Al5N2PAs2 (space group R3m) / PET-OMAD-S (machine-learned potential) / volume of the unit cell (hexagonal axes, 30 atoms) 506.4 Å³